First-principles data

With r2SCAN + SOC, we obtain for mobile holes (h⁺) in Hg3BeTe4 [I-42m] (remark: The undoped crystal's own electrons and holes change the coefficient by 10 μV/K or more up to 10¹⁹ per cm³ at 600 K and up to 10¹⁹ at 900 K, and the second set's often at heavier doping and lower temperature too. Those values, of which some even have their sign reversed, hang on the gap, and on giving electrons and holes the same relaxation time. r2SCAN usually makes a gap too narrow. HSE06 gives these bands a gap of 0.60 eV) a maximum S²σ/τ at 300 K of 4.8 ×10¹⁰ W/(m K² s), a maximum S²σ/τ at 600 K of 14 ×10¹⁰ W/(m K² s) and a maximum S²σ/τ at 900 K of 26 ×10¹⁰ W/(m K² s).
Calculations on FeIn2PuO8 [Cmmm] with r2SCAN+U yield a volume of 13 A^3/atom.
With r2SCAN+rVV10, we obtain for K2Y2HfTe6 [C2/m] a mean K Bader volume of 22.8 Å^3, a mean Y Bader volume of 16.3 Å^3, a mean Hf Bader volume of 15.2 Å^3 and a mean Te Bader volume of 49.4 Å^3.
With SevenNet-0 (machine-learned potential), we obtain for HfMgTi2As2 [I4mm] an elastic constant C44 of 11.90 GPa, a Poisson's ratio (Voigt–Reuss–Hill average) of 0.411, a v_L (polycrystal) of 4.630 km/s, a transverse wave speed c_T in a polycrystalline solid of 1.802 km/s and a θ_D from elastic constants of 235.8 K.
With DFT-r2SCAN, we obtain for CuGaSn [F-43m] a formation energy per atom of 0.0 eV atom⁻¹.
With DFT-r2SCAN, we obtain for Mg5Pd4Zn [P4/mmm] a R at λ = 450 nm of 68 %, a R at λ = 550 nm of 69 %, a R at λ = 633 nm of 75 % and a R at λ = 650 nm of 76 %.
With DFT-r2SCAN, we obtain for Zr5Co4Ni [C2/m] a theoretical bandgap of 0.0 eV.
With r2SCAN+rVV10, we obtain for MgAs2Te4 [R-3m] a formation energy per atom of -0.3 eV atom⁻¹.
With DFT-r2SCAN, we obtain for Sc6Rh7Al16 [Fm-3m] a Δ_SC of 0.036 meV, a London magnetic penetration depth of 110 nm, a coherence length ξ of 1200 nm, a phonon-enhanced Sommerfeld coefficient of 34 mJ/(K² mol of formula units), a DOS at E_F summed over both spin channels of 0.36 per eV per atom and a plasma frequency ω_p of 2.2 eV.
With rVV10, we obtain for Sn3MgO4 [Amm2] (+4.5% shear strain between [010] and [100]) a theoretical bandgap of 1.0 eV.
With DFT-r2SCAN, we obtain for Ni3Rh4 [Immm] a worst-axis ρ_0λ of 9.92 ×10⁻¹⁶ Ω m² and a transport spin polarisation of -17 %.
With DFT-PBEsol, we obtain for Fe6Cu3PdNi2 [P4/mmm] (-2.25% biaxial strain in the (001) plane, other dimensions held) a magnetization M of 1.4 Bohr magnetons per atom.
With DFT-r2SCAN, we obtain for Sc2WMoC3 [Cm] a formation energy per atom of -0.5 eV atom⁻¹.
Calculations on K2SrUTe4 [P2/m] with r2SCAN+rVV10 shifted to the HSE06 gap yield a static index of refraction (electronic only) of 2.32, an ε_∞ of 5.39, a RI at 589 nm of 2.59, a long-wavelength birefringence of 0.184, a Δn(589 nm) of 0.374 and a threshold energy for direct absorption of 1 per micrometer of 2.03 eV.
Calculations on Na3U3TaN8 [R-3m] with DFT-r2SCAN yield an energy above the hull (EAH) of 96 meV atom⁻¹, a cohesive energy (E_coh) of 5.59 eV atom⁻¹, a density of 7.90 g/cm^3 and a formation energy with SOC of -1.230 eV atom⁻¹.
With DFT-r2SCAN, we obtain for HfCo12B6 [R-3m] a modulus of the Hf atomic spin moment with SO coupling of 0.17 μB and a net spin magnetic moment including spin–orbit interaction of 9.33 μB per formula unit.
With DFT-r2SCAN, we obtain for the Pd4Au3 (110) surface [Immm] a surface energy γ of 1.3 J m-2.
With DFT-r2SCAN, we obtain for NaSrAs [P-62m] a density of 3.80 g/cm^3, a decomposition energy ΔE_d (compound minus competing phases) of -74 meV atom⁻¹ and a cohesive energy (E_coh) of 2.98 eV atom⁻¹.
With r2SCAN + SOC, we obtain for n-type conduction in CaSn2O4 [Imma] a maximum S²σ/τ at 300 K of 12 ×10¹⁰ W/(m K² s), a maximum S²σ/τ at 600 K of 31 ×10¹⁰ W/(m K² s) and a maximum S²σ/τ at 900 K of 47 ×10¹⁰ W/(m K² s).
With DFT-r2SCAN, we obtain for Sr8RhAu2In [P2/m] an EFG tensor eigenvalue V_zz for Rh of -1.72 ×10²¹ V/m², an EFG tensor eigenvalue V_zz for In of 9.17 ×10²¹ V/m², a η of the EFG at In of 0.24, an absolute value of eQV_zz/h at the indium nucleus of 171 MHz and a position of the highest-frequency peak in the indium NQR spectrum of 28.4 MHz.
Calculations on Sc6Pd5Sn [Cmmm] with DFT-r2SCAN yield an average Bader charge of Sc of 1.58 e, an average Bader charge of Pd of -1.64 e and an average Bader charge of Sn of -1.27 e.
With DFT-r2SCAN, we obtain for La2Au4Ga3Si [P-4m2] a per-atom electron population of the occupied Ga(4s) states of 1.3, a centre of gravity of the occupied Ga 4s states with respect to the Fermi energy of -6.59 eV, a per-atom electron population of the occupied Ga(4p) states of 2.3, a centre of gravity of the occupied Ga 4p states with respect to the Fermi energy of -3.07 eV, a per-atom electron population of the occupied Si(3p) states of 2.9 and a centre of gravity of the occupied Si 3p states with respect to the Fermi energy of -3.66 eV.
With DFT-r2SCAN, we obtain for MgAl2Si2 [P-3m1] a N(E_F) of 0.13 per eV per atom.
Calculations on K5NaNi4O8 [Amm2] (temperature: 300) with Boltzmann equation in PET-OMat, on a structure that the potential relaxed and DFT didn't yield an isotropic average of the lattice thermal conductivity κ_l at 300 K from MLP-based BTE calculations of 2.34 W/m·K, a κ_ph at 300 K along the most thermally conductive direction, from the BTE using a machine learning potential (MLP) of 3.48 W/m·K, a lattice thermal conductivity along the least conductive direction at 300 K (BTE, machine-learned potential) of 1.40 W/m·K, a max-to-min anisotropy ratio of the phonon thermal conductivity at 300 K from BTE calculations with a machine-learned force field of 2.48, a MLIP-BTE average κ_lat at 300 K with no isotope scattering of 2.36 W/m·K and a mean ratio of phonon linewidth to phonon frequency at 300 K from the Boltzmann equation with MLIP force constants of 2.83 %.